DFT results

Zr4Ir [I4/m, No. 87] by r2SCAN -> small-sphere absorption in water over the 400–700 nm range 14 μm²/μm³, small-sphere absorption in water over the 700–1350 nm range 4.2 μm²/μm³
SrAu4Si [Cmcm] by r2SCAN -> small-sphere absorption in water over the 400–700 nm range 25 μm²/μm³, small-sphere absorption in water over the 700–1350 nm range 4.0 μm²/μm³